| crystal | symmetry | functional | remark | result |
|---|---|---|---|---|
| Sc2O3 | Amm2 | DFT-r2SCAN | - | net magnetic moment 0.00 μB/formula unit |
| VNbIr2O8 | Pmmm, no. 47 | DFT-PBEsol | another spin order may be lower | net moment per formula unit 0.66 μB |
| LaPd2Te2 | Pnma | r2SCAN+rVV10 | - | M_tot per f.u. 0.00 Bohr magnetons |
| InNiCoMg | F-43m, no. 216 | DFT-PBEsol | - | total magnetic moment 0.30 μB/formula unit |
| IrLi3Na2O6 | C2/m, no. 12 | DFT-r2SCAN | - | total magnetization 2.00 μB per formula unit |
| ReCaO3 | Pnma, no. 62 | DFT-PBEsol | - | net magnetic moment 0.00 μB/formula unit |
| MnCsSe2 | C2/c, no. 15 | r2SCAN+rVV10 | - | net magnetic moment 0.00 μB/formula unit |
| (H3O)BF4 | R3 | r2SCAN+rVV10 | - | magnetic moment per formula unit 0.00 μB |
| Ni2CoFeB2 | Fmm2, no. 42 | LAK | - | net moment per formula unit 4.50 μB |
| Re2HfBa3O9 | Cmmm, no. 65 | DFT-r2SCAN | - | net magnetic moment 0.00 μB/formula unit |
| CrInF3 | P3121, no. 152 | r2SCAN+rVV10 | - | magnetic moment per formula unit 4.0 μB |
| Mo3Sb4Te3 | Im-3m | r2SCAN+rVV10 | - | magnetic moment 0.94 μB per formula unit |